PET-OMat-S (machine-learned potential) predicts that cubic Ti4Co3IrP4 (titanium cobalt iridium phosphide) (space group No. 215) has a lowest zone-centre optic mode frequency (negative when imaginary) of 147.0 cm⁻¹.